Computed values

CsSnBiAs<sub>2</sub> [P3m1] by r2SCAN+rVV10 => net moment 0.00 μB/formula unit
Mn<sub>2</sub>PtNi<sub>6</sub> [C2/m] by AM05 (remark: another spin order may be lower) => total magnetization 10.18 μB per formula unit
MnNi2Ga4 [R-3m] by DFT (r2SCAN) => net moment m per formula unit 0.00 μ_B
Sr<sub>2</sub>Eu<sub>2</sub>P<sub>2</sub>O [I4/mmm] by r2SCAN+rVV10 (remark: the magnetic order is undecided) => magnetic moment 13.99 μB per formula unit
Li2TlSb [Fm-3m] by DFT-PBE => total magnetic moment 0.00 μB per formula unit
MnFe<sub>2</sub>Pd<sub>3</sub> [P4/mmm] by SCAN (remark: another spin order may be lower) => total spin moment 11.51 μB/formula unit
CaPuO2I [P21/m] by DFT (r2SCAN) => net moment 0.00 μB/formula unit
LaY<sub>2</sub>C<sub>4</sub>S [Immm] by DFT (r2SCAN) => magnetic moment 0.00 μB/formula unit
NiCo<sub>8</sub>Rh<sub>15</sub>S<sub>32</sub> [R-3m] by DFT (r2SCAN) (remark: the magnetic order is undecided) => magnetic moment 1.00 μB/formula unit
Mn<sub>2</sub>MoWPt<sub>2</sub>Ni<sub>2</sub> [Fmmm] by DFT (r2SCAN) (remark: doubtful; another spin order may be lower) => total magnetization 2.20 μB per formula unit
BaCdSiTe<sub>4</sub> [Ama2] by r2SCAN+rVV10 => total spin moment per formula unit 0.00 μB
CaMnRhGe2 [I-4m2] by DFT (r2SCAN) => magnetic moment 0.00 μB per formula unit